Formula; Symmetry; Theory; Highest optical phonon frequency for q → 0 including the nonanalytic term [cm-1]; Wavenumber of the lowest infrared-active vibration [cm-1]; Total width of the hyperbolic bands [cm-1]
orthorhombic CaNb3O6; Immm; PBEsol+U; 690; 123; 280